DFT results

Calculations on orthorhombic VCu2Te2S2 [Cmm2] with SCAN+rVV10 yield a volume of the conventional unit cell (Z = 2) of 328.4 Å³.

With r2SCAN-L, we obtain for cubic PdTa3 [Pm-3n] a unit cell volume of 139.4 Å³ and a number of atoms in the cell of 8.

Calculations on cubic UO2 with PBE0 yield a unit cell volume of 163.0 Å³ and a number of atoms in the cell of 12.

Calculations on Lu2Nb2SiO9 [C2/m] with DFT-PBEsol yield a unit cell volume (56 atoms) of 662.4 Å³ and a volume per atom of 11.83 Å³.

With rev-vdW-DF2, we obtain for Ga6Te2Se3S [P3m1] a unit cell volume of 314.0 Å³, a number of formula units Z of 1 and a volume per atom of 26.16 Å³.

Calculations on tetragonal NpAsS [P4/nmm] with DFT-PBEsol yield a volume of the conventional unit cell of 114.4 Å³ and a number of atoms in the cell of 6.

With DFT-r2SCAN, we obtain for AcPt2 [P6/mmm] a cell volume V of 73.77 Å³, a number of atoms in the cell of 3 and a volume per atom of 24.59 Å³.

With r2SCAN+U, we obtain for monoclinic Mo5Li4F19 [C2/m] a unit-cell volume (112 atoms) of 1371 Å³ and a volume per atom of 12.24 Å³.

Calculations on monoclinic YbH2P2O7 [C2/c] with DFT-r2SCAN yield a unit-cell volume of 583.7 Å³, a number of formula units Z of 4 and a volume per atom of 12.16 Å³.

Calculations on monoclinic Ga3P2As [Cm] with DFT-PBEsol yield a unit cell volume of 501.6 Å³ and a number of atoms in the cell of 24.

With r2SCAN+U, we obtain for GaMoF6 [R-3] a volume of the unit cell (hexagonal axes, Z = 3) of 305.5 Å³ and a volume per atom of 12.73 Å³.

With DFT-PBEsol, we obtain for monoclinic AlScLa2O6 [C2/m] a volume of the unit cell (Z = 2) of 237.8 Å³.

With r2SCAN+rVV10, we obtain for monoclinic Pb2SrO2I2 [C2/m] a unit cell volume of 394.4 Å³ and a number of atoms in the cell of 14.

With PBEsol+D3(BJ), we obtain for tetragonal Sr2Ba2P2O [I4/mmm] a unit cell volume (14 atoms) of 372.7 Å³.

Calculations on ZnGeN2 [P3m1] with DFT (LDA) yield a unit-cell volume of 44.67 Å³ and a number of atoms in the cell of 4.

Calculations on Fe2Cu3Ge [P63/mmc] with DFT-PBEsol yield a unit cell volume (12 atoms) of 145.0 Å³.

With vdW-DF2, we obtain for Zn6NAsBi2 [Fm-3m] a cell volume of 901.0 Å³, a number of atoms in the cell of 40 and a volume per atom of 22.52 Å³.

With DFT-r2SCAN, we obtain for cubic Cs2B6H6 [Fm-3m] a conventional cell volume of 878.1 Å³ and a number of atoms in the cell of 56.

With r2SCAN+rVV10, we obtain for tetragonal AgGdTe2 [P-42_1m] a conventional cell volume (Z = 2) of 238.5 Å³.

With mBEEF, we obtain for Ba2GaVO6 [Fm-3m] a cell volume V of 498.0 Å³, a number of formula units Z of 4 and a volume per atom of 12.45 Å³.

Calculations on tetragonal Al2TiLuO6 [P4/mmm] with PBEsol+U yield a unit-cell volume of 95.24 Å³ and a number of atoms in the cell of 10.

With DFT-r2SCAN, we obtain for orthorhombic Hf2FeLaN4 [Cmcm] a unit cell volume (32 atoms) of 405.4 Å³.

With r2SCAN+rVV10, we obtain for trigonal Zr3SnPb2O9 [P-3m1] a conventional cell volume (Z = 1) of 215.2 Å³.

Calculations on trigonal Cr2In2Tl2O7 [P-3m1] with PBE+U yield a cell volume V of 242.2 Å³ and a number of atoms in the cell of 13.

Calculations on LiZrPdIn [P-43m] with DFT-PBEsol yield a volume of the conventional unit cell (Z = 4) of 274.3 Å³.

Calculations on cubic CdYb2S4 [Fd-3m] with AM05 yield a volume of the unit cell (Z = 8) of 1347 Å³.

Calculations on In3P2As [Pmm2] with GFN1-xTB (tight binding) yield a volume of the unit cell of 324.4 Å³, a number of formula units Z of 2 and a volume per atom of 27.03 Å³.

Calculations on rhombohedral NpPa2O7 [R-3m] with DFT-r2SCAN yield a cell volume V (hexagonal axes, 30 atoms) of 405.6 Å³.

With revPBE, we obtain for kamiokite (Mo3Fe2O8) a unit cell volume (Z = 2) of 297.2 Å³ and a volume per atom of 11.43 Å³.

Calculations on Mn4Ir7Si6 [Im-3m] with DFT-r2SCAN yield a cell volume of 488.2 Å³, a number of formula units Z of 2 and a volume per atom of 14.36 Å³.

With DFT-r2SCAN, we obtain for LaPd5Hg4 [Cmmm] a volume of the conventional unit cell of 384.8 Å³ and a number of formula units Z of 2.

Calculations on rhombohedral Ta2TiC2 [R-3m] with DFT-r2SCAN yield a unit cell volume (hexagonal axes) of 185.5 Å³ and a number of atoms in the cell of 15.